Within PBEsol, zinc-blende aluminum phosphide is found to have a shear modulus (Hill average) of 46.01 GPa, a Young's modulus (Hill average) of 117.3 GPa, an elastic constant C11 of 128.0 GPa, an elastic constant C12 of 66.09 GPa and an elastic constant C44 of 60.04 GPa.